DFT results

self-consistent phonons (a learned potential corrected by r2SCAN, on DFT's structure as the potential relaxed it when warm) gives orthorhombic BaAg2Te2 (Pnma) (temperature: 600) a lowest static frequency in the superlattice at 600 K by SCPH in a potential corrected to r2SCAN of 16 cm⁻¹, a static frequency of the softest mode that doubles the cell at 600 K by SCPH in a potential corrected to r2SCAN of 16 cm⁻¹, a static frequency of the lowest optical mode at Γ at 600 K by SCPH in a potential corrected to r2SCAN of 19 cm⁻¹, an anharmonicity σ at 600 K by SCPH in a potential corrected to r2SCAN of 0.51, a vibrational free energy at 600 K by SCPH in a potential corrected to r2SCAN of -268.2 meV per atom and a vibrational entropy at 600 K by SCPH in a potential corrected to r2SCAN of 339.5 J/(mol K).